Calculated properties

1. Ca₆ZnAl (space group I4/mmm): DFT (r2SCAN) Ca-3d N(E_F) per eV per Ca atom 0.55, Zn-3d N(E_F) per eV per Zn atom 0.007, Al-3p N(E_F) per eV per Al atom 0.61
2. Si₂N₂O(110) on a Ca₃BN₃(110) substrate: r²SCAN+rVV10 work of separation 2.04 J/m^2, shortest interfacial contact distance 1.72 Å, potential step due to the interface dipole 2.28 eV